Simulation summary

crystal	space group	system	functional	result
CsLuW2O8	P2/c	at 300 K	DFT-r2SCAN	upper cut-off frequency enclosing 50% of the integrated spectral thermal conductivity κ(ω) 49 cm⁻¹; upper cut-off frequency enclosing 90% of the integrated spectral thermal conductivity κ(ω) 283 cm⁻¹
Sb2O5	C2/c	at 600 K	DFT-r2SCAN	upper cut-off frequency enclosing 50% of the integrated spectral thermal conductivity κ(ω) 76 cm⁻¹; upper cut-off frequency enclosing 90% of the integrated spectral thermal conductivity κ(ω) 194 cm⁻¹
fluorite-type CoSi2	Fm-3m	at 300 K	DFT-r2SCAN	upper cut-off frequency enclosing 50% of the integrated spectral thermal conductivity κ(ω) 133 cm⁻¹; upper cut-off frequency enclosing 90% of the integrated spectral thermal conductivity κ(ω) 300 cm⁻¹
Zr2Ni2AlBi	I-42d	at 300 K	DFT-r2SCAN	upper cut-off frequency enclosing 50% of the integrated spectral thermal conductivity κ(ω) 59 cm⁻¹; upper cut-off frequency enclosing 90% of the integrated spectral thermal conductivity κ(ω) 121 cm⁻¹
CaNb4O11	P6322	at 300 K	DFT-r2SCAN	upper cut-off frequency enclosing 50% of the integrated spectral thermal conductivity κ(ω) 75 cm⁻¹; upper cut-off frequency enclosing 90% of the integrated spectral thermal conductivity κ(ω) 290 cm⁻¹
FeAs2	Pnnm	at 300 K	DFT-r2SCAN	upper cut-off frequency enclosing 50% of the integrated spectral thermal conductivity κ(ω) 127 cm⁻¹; upper cut-off frequency enclosing 90% of the integrated spectral thermal conductivity κ(ω) 228 cm⁻¹
AuAlSe2	Ibam	at 600 K	r2SCAN+rVV10	upper cut-off frequency enclosing 50% of the integrated spectral thermal conductivity κ(ω) 34 cm⁻¹; upper cut-off frequency enclosing 90% of the integrated spectral thermal conductivity κ(ω) 151 cm⁻¹
orthorhombic BaSi2	Pnma	at 600 K	DFT-r2SCAN	upper cut-off frequency enclosing 50% of the integrated spectral thermal conductivity κ(ω) 31 cm⁻¹; upper cut-off frequency enclosing 90% of the integrated spectral thermal conductivity κ(ω) 70 cm⁻¹
SnTaO3	C2	at 600 K	DFT-r2SCAN	upper cut-off frequency enclosing 50% of the integrated spectral thermal conductivity κ(ω) 46 cm⁻¹; upper cut-off frequency enclosing 90% of the integrated spectral thermal conductivity κ(ω) 214 cm⁻¹
ZrS2	R-3m	at 300 K	r2SCAN+rVV10	upper cut-off frequency enclosing 50% of the integrated spectral thermal conductivity κ(ω) 50 cm⁻¹; upper cut-off frequency enclosing 90% of the integrated spectral thermal conductivity κ(ω) 150 cm⁻¹
BeS	P63mc	at 300 K	DFT-r2SCAN	upper cut-off frequency enclosing 50% of the integrated spectral thermal conductivity κ(ω) 145 cm⁻¹; upper cut-off frequency enclosing 90% of the integrated spectral thermal conductivity κ(ω) 259 cm⁻¹
Al2SnO4F2	Pnma	at 600 K	DFT-r2SCAN	upper cut-off frequency enclosing 50% of the integrated spectral thermal conductivity κ(ω) 73 cm⁻¹; upper cut-off frequency enclosing 90% of the integrated spectral thermal conductivity κ(ω) 313 cm⁻¹
FeCrV4O12	C2	at 600 K	r2SCAN+U	upper cut-off frequency enclosing 50% of the integrated spectral thermal conductivity κ(ω) 56 cm⁻¹; upper cut-off frequency enclosing 90% of the integrated spectral thermal conductivity κ(ω) 169 cm⁻¹
Na3B3O5(OH)2	Pnma	at 300 K	DFT-r2SCAN	upper cut-off frequency enclosing 90% of the integrated spectral thermal conductivity κ(ω) 145 cm⁻¹
Be2PN3	Cmc21	at 600 K	DFT-r2SCAN	upper cut-off frequency enclosing 50% of the integrated spectral thermal conductivity κ(ω) 224 cm⁻¹; upper cut-off frequency enclosing 90% of the integrated spectral thermal conductivity κ(ω) 511 cm⁻¹
Ba2SnTe2S2	P21/m	at 300 K	r2SCAN+rVV10	upper cut-off frequency enclosing 50% of the integrated spectral thermal conductivity κ(ω) 27 cm⁻¹; upper cut-off frequency enclosing 90% of the integrated spectral thermal conductivity κ(ω) 91 cm⁻¹
WMoTeSeS2	P3m1	at 300 K	r2SCAN+rVV10	upper cut-off frequency enclosing 50% of the integrated spectral thermal conductivity κ(ω) 85 cm⁻¹; upper cut-off frequency enclosing 90% of the integrated spectral thermal conductivity κ(ω) 135 cm⁻¹
FeAl2Se3S	P1	at 600 K	DFT-r2SCAN	upper cut-off frequency enclosing 50% of the integrated spectral thermal conductivity κ(ω) 40 cm⁻¹; upper cut-off frequency enclosing 90% of the integrated spectral thermal conductivity κ(ω) 88 cm⁻¹
SrMgAsF	P4/nmm	at 300 K	DFT-r2SCAN	upper cut-off frequency enclosing 50% of the integrated spectral thermal conductivity κ(ω) 67 cm⁻¹; upper cut-off frequency enclosing 90% of the integrated spectral thermal conductivity κ(ω) 245 cm⁻¹
α-B6O	-	at 300 K	DFT-r2SCAN	upper cut-off frequency enclosing 50% of the integrated spectral thermal conductivity κ(ω) 158 cm⁻¹; upper cut-off frequency enclosing 90% of the integrated spectral thermal conductivity κ(ω) 335 cm⁻¹
BaCaSn	Pnma	at 300 K	DFT-r2SCAN	upper cut-off frequency enclosing 50% of the integrated spectral thermal conductivity κ(ω) 35 cm⁻¹; upper cut-off frequency enclosing 90% of the integrated spectral thermal conductivity κ(ω) 70 cm⁻¹
Cu2WTe4	P-42m	at 300 K	r2SCAN+rVV10	upper cut-off frequency enclosing 50% of the integrated spectral thermal conductivity κ(ω) 30 cm⁻¹; upper cut-off frequency enclosing 90% of the integrated spectral thermal conductivity κ(ω) 67 cm⁻¹
mu-Nb6Co7	R-3m	at 300 K	DFT-r2SCAN	upper cut-off frequency enclosing 50% of the integrated spectral thermal conductivity κ(ω) 79 cm⁻¹; upper cut-off frequency enclosing 90% of the integrated spectral thermal conductivity κ(ω) 191 cm⁻¹
niningerite (MgS)	-	at 300 K	DFT-r2SCAN	upper cut-off frequency enclosing 50% of the integrated spectral thermal conductivity κ(ω) 145 cm⁻¹; upper cut-off frequency enclosing 90% of the integrated spectral thermal conductivity κ(ω) 249 cm⁻¹